{"compound": "CuAgAuGa", "space_group": "F-43m", "system": "197Au Mössbauer spectrum", "method": "r²SCAN", "quadrupole splitting (Au) [mm/s]": 0.00}